DFT results

GaIn2AsSb2 in P3m1, No. 156; rSCAN; unit cell volume (Z = 1) 185.5 Å³
Cu8Rb3Se6 in C2/m, No. 12; r2SCAN+rVV10; unit cell volume (34 atoms) 703.8 Å³